rhombohedral Co-Al compound Co5Al2 [R-3m, No. 166] / DFT-r2SCAN (remark: another spin order may be lower) / net moment 8.03 μB/formula unit
rhombohedral Ti-Ta-Mo compound Ti2TaMo4 [R-3m, No. 166] / DFT-PBEsol / magnetic moment 0.00 μB/formula unit